Simulation summary

crystal	symmetry	theory	remark	result
amorphous Si50B31Ti19 oxide	-	r2SCAN+rVV10	a learned potential made the glass	density 2.369 g/cm³; Young's modulus 48.690 GPa; mean coordination of the cations 3.812; mean bond length 1.607 Å; formation energy -2.892 eV/atom
Mo2O7Zr	P21/c	r2SCAN+rVV10	-	density 5.60 g/cm³; energy above competing phases 40 meV/atom; cohesive energy 6.38 eV/atom; states at Fermi level 0.19 per eV per atom